DFT results

At the DFT (PBEsol) level, Ti2Mo2Ru (I4/mmm) shows a volume of the unit cell (Z = 2) of 148.2 Å³ and a volume per atom of 14.82 Å³.
According to r2SCAN meta-GGA, Sm4Cd2PdPtO12 (P-1) has a unit cell volume of 258.4 Å³ and a number of formula units Z of 1.
At the r2SCAN meta-GGA level, LiCoSe2 (P-3m1) shows a unit cell volume (Z = 1) of 66.40 Å³.
At the DFT (PBEsol) level, SrLu2H8 (P4/mmm) shows a unit-cell volume (11 atoms) of 145.6 Å³.
According to Stillinger-Weber (force field), CdZn4Se3Te2 (Cm) has a cell volume V of 518.6 Å³ and a number of formula units Z of 2.
At the r2SCAN meta-GGA level, Nb2V4Si3C3 (C2/c) shows a cell volume of 574.6 Å³ and a number of atoms in the cell of 48.
According to r2SCAN meta-GGA, Be2Zn3Se5 (R3m) has a unit-cell volume (hexagonal axes) of 616.0 Å³, a number of formula units Z of 3 and a volume per atom of 20.53 Å³.
According to DFT (PBEsol), AgAuCu2In8 (P422) has a unit-cell volume of 244.2 Å³ and a number of formula units Z of 1.
At the DFT-LDA level, Mg2HgGe (Fm-3m) shows a unit cell volume (16 atoms) of 304.2 Å³.
According to r²SCAN+U, SrLaAlVO6 (I-4m2) has a cell volume V (20 atoms) of 223.6 Å³.
According to DFT (PBEsol), Ti8CuRuRh2 (I4/mmm) has a unit cell volume (Z = 2) of 355.4 Å³.
According to r2SCAN meta-GGA, Sc4OsHg3 (P4/mmm) has a cell volume V of 160.4 Å³ and a number of atoms in the cell of 8.
According to rSCAN, PbCdSe2 (P3m1) has a unit cell volume (4 atoms) of 135.1 Å³.
At the DFT (PBE) level, Ho2TmNbO7 (Cm) shows a volume of the conventional unit cell (22 atoms) of 291.9 Å³.
According to DFT (PBEsol), FeSi2 (Fm-3m) has a conventional cell volume of 154.0 Å³, a number of formula units Z of 4 and a volume per atom of 12.83 Å³.
According to DFT-LDA, InGa2Al3P6 (Pm) has a unit cell volume of 249.9 Å³ and a number of atoms in the cell of 12.